First-principles data

GGA-PBEsol run on HgNaF2 [No. 166] finished: energy of formation = -1.74 eV per atom
r²SCAN run on LuSF [No. 194] finished: energy of formation = -3.22 eV per atom
r²SCAN+rVV10 run on Sn2F [No. 164] finished: energy of formation = -1.08 eV per atom
PET-OMat-S (machine-learned potential) run on Pt4Se4Te3S [P3m1] (remark: doubtful: it includes the strain energy of another functional's geometry) finished: energy of formation = -0.36 eV per atom
r²SCAN run on Mg2ZnMn3O8 [C2/m] finished: energy of formation = -2.25 eV per atom
GGA-PBE run on TaRuRhAl [P4mm] (remark: doubtful: it includes the strain energy of another functional's geometry) finished: energy of formation = -0.65 eV per atom
r²SCAN run on AlPtTi [No. 189] finished: energy of formation = -0.96 eV per atom
GGA-PBE run on Pt3Cr [No. 223] finished: energy of formation = 0.05 eV per atom
r²SCAN run on MoVC2 [No. 194] finished: energy of formation = -0.29 eV per atom
r²SCAN+U run on FeBeNaO3 [No. 9] finished: energy of formation = -2.15 eV per atom
GGA-PBE run on BeU2B [No. 8] finished: energy of formation = -0.04 eV per atom
r²SCAN+rVV10 run on LaRaLiCl6 [No. 143] finished: energy of formation = -2.69 eV per atom